First-principles data

At the DFT (r2SCAN) level, BiCd3GaO6 (R3m) shows a mean Bi Bader volume of 18.3 Å³, a mean Cd Bader volume of 17.0 Å³, a mean Ga Bader volume of 9.1 Å³ and a mean O Bader volume of 14.6 Å³.

At the hybrid DFT (HSE06) level, NaCoPdO$_4$ (Imma) shows a highest zone-centre vibrational wavenumber from HSE06, excluding the LO shift of 671 1/cm, a HSE06 I$_{IR}$ of the most intense line of 1468 km/mol per formula unit, a volume-normalized sum of all IR mode intensities calculated with HSE06 of 54.83 km/mol per Å³, a fraction of the total IR intensity in the strongest line (HSE06) of 35 % and a ν (strongest IR line, HSE06) of 527 1/cm.

At the r2SCAN+U level, SrCaCu(PO4)2 (P-1) shows a calculated minimum direct band gap of 2.58 eV.

According to DFT (r2SCAN), the (01-13) facet of MgRuS2 (P-3m1, #164) has an E$_{surf}$ of 1.1 J m⁻².